First-principles data

Crystal & Space group & Method & Remark & Magnetic moment per formula unit [μB] \\
\hline
Na4P2O7 & P1 & r2SCAN & - & 0.00 \\
YCrO4 & I41/amd & rVV10 & - & 1.00 \\
CsRbK2HfO4 & Ima2 & r2SCAN+rVV10 & - & 0.00 \\
MgZrF6 & Pn-3 & r2SCAN & - & 0.00 \\
CsNa11Th6F36 & R3 & r2SCAN & - & 0.00 \\
UAgSb2 & P4/nmm & PBEsol & another spin order may be lower & 2.46 \\
Cu3AlP2 & P42/mcm & r2SCAN+rVV10 & - & 0.00 \\
Sc3AsO6 & P3 & r2SCAN+rVV10 & - & 0.00 \\